At the r²SCAN level, a (10$\bar{1}$1)-oriented surface of LaGa$_{2}$Si$_{2}$ (P$\bar{3}$m1) (film thickness 13.0 Å) shows a workfunction of 3.8 eV.

At the HSE06 level, a (010)-oriented surface of MgAu$_{3}$Zn$_{4}$ (C2/m) (film thickness 3.6 Å) (remark: doubtful) shows a workfunction of 4.1 eV.

At the PBEsol+D3(BJ) level, a (100) film of LaAgAsF (about 8 Å thick (on the ordered crystal's own axes)) shows a workfunction of 3.7 eV.

At the r²SCAN level, the (111) surface of Mn2O3 (Pbcn) shows a workfunction of 5.6 eV.

According to r²SCAN, a (01$\bar{1}$2)-oriented surface of Rh$_{2}$AuSn$_{4}$ (R$\bar{3}$m) (terminated by Sn over Au) has a workfunction of 4.4 eV.

According to r²SCAN, a (100)-oriented surface of Fe$_{2}$MnSi (Fm$\bar{3}$m) (terminated by 2 Fe over MnSi) has a workfunction of 4.3 eV.

According to r²SCAN, the (010) surface of Pd3B (Pnma) (ending in Pd over PdB) has a workfunction of 4.3 eV.

According to r²SCAN, a (110)-oriented surface of sigma-phase Nb$_{2}$Al (terminated by half a layer of Al over Nb$_{6}$Al$_{2}$) has a workfunction of 4.2 eV.

According to HSE06, a (001)-oriented surface of Ti$_{2}$NbGe$_{6}$ (C222) (film thickness 20.2 Å) has a workfunction of 4.2 eV.

At the r²SCAN level, a (101)-oriented surface of LaRu$_{2}$GeP (I4mm) (terminated by Ru over P) shows a workfunction of 4.6 eV.

At the r²SCAN level, a (01$\bar{1}$2)-oriented surface of Ho$_{2}$RuZn$_{3}$ (R$\bar{3}$m) shows a workfunction of 3.3 eV.

At the r²SCAN level, the (010) surface of Ti2Be2Ga (Cmmm) shows a workfunction of 4.8 eV.

According to r²SCAN, a (0001)-oriented surface of NbMnSi (P$\bar{6}$2m) (terminated by Nb$_{3}$Si over Mn$_{3}$Si$_{2}$) has a workfunction of 4.0 eV.

According to HSE06, a (100)-oriented surface of paramontroseite vanadium(IV) oxide (Pnma) (film thickness 18.5 Å) has a workfunction of 6.9 eV. In the lab, VO2 (P21/c) shows a work function of 4.81 eV.

According to r²SCAN+rVV10, a (0001)-oriented surface of Y$_{3}$Zr$_{2}$N$_{4}$ (P$\bar{3}$m1) (terminated by Y over N and Zr) has a workfunction of 3.6 eV.

According to r²SCAN, a (10$\bar{1}$0)-oriented surface of HfRhAs (P$\bar{6}$2m) (film thickness 5.7 Å) has a workfunction of 3.8 eV.